Simulation summary

MnP-type NiSi; r²SCAN; vibrational contribution to the entropy at 50 K 1.4 J/(mol K); vibrational contribution to the entropy at 100 K 9.2 J/(mol K); vibrational contribution to the entropy at 200 K 28.8 J/(mol K); vibrational contribution to the entropy at 298 K 45.0 J/(mol K); vibrational contribution to the entropy at 600 K 77.2 J/(mol K); vibrational contribution to the entropy at 1000 K 102.0 J/(mol K); vs lab value: standard entropy = 10.634 cal/(mol K) (298 K)
Heusler TiCu$_{2}$Al; PBEsol+DMFT; electronic heat capacity coefficient 4.440 mJ/(mol K²)
Co$_{3}$NiO$_{8}$ (space group R$\bar{3}$m, no. 166), nanosheet, 2L; PBEsol+DMFT; electronic heat capacity coefficient 56.69 mJ/(mol K²)
PtCu$_{3}$ (space group P6$_{3}$/mmc, no. 194); GGA-PBEsol; standard entropy at 298.15 K 137.24 J/(mol K)
HfTiB4 (space group P6/mmm); GGA-PBEsol; standard entropy at 298.15 K 69.12 J/(mol K)
La2Sc3Rh2 (space group C2/m); r²SCAN; energy above hull (E$_{hull}$) 68 meV atom⁻¹; cohesion energy 4.96 eV per atom; DOS(E$_{F}$) 0.97 per eV per atom; bare Sommerfeld coefficient 16.03 mJ/(mol K²); mass density 6.00 g/cm3
Y$_{3}$NiPt$_{2}$In$_{3}$ (space group P$\bar{6}$2m, no. 189); r²SCAN; energy above hull (E$_{hull}$) 0.0 meV atom⁻¹; cohesion energy 4.92 eV per atom; DOS(E$_{F}$) 0.80 per eV per atom; bare Sommerfeld coefficient 16.92 mJ/(mol K²); mass density 9.30 g/cm3; formation energy per atom including spin-orbit coupling -0.962 eV per atom
Y$_{2}$IrSi$_{2}$ (space group P4/mbm, no. 127); r²SCAN; energy above hull (E$_{hull}$) 33 meV atom⁻¹; cohesion energy 5.95 eV per atom; DOS(E$_{F}$) 0.49 per eV per atom; bare Sommerfeld coefficient 5.70 mJ/(mol K²); mass density 7.49 g/cm3; formation energy per atom including spin-orbit coupling -1.008 eV per atom